DFT results

* Hf3Zr3PdSb2 (space group P-62m), +4.5% (0001) biaxial strain: SCAN calculated E_gap 0.00 eV
* CsBiCuCl6 (space group C2): r2SCAN+U+rVV10 calculated E_gap 1.38 eV
* KHg2MnBr8 (space group P-1): HSE06 calculated E_gap 1.16 eV
* Li5MnN4 (space group Pmmn): HSE06 calculated E_gap 1.97 eV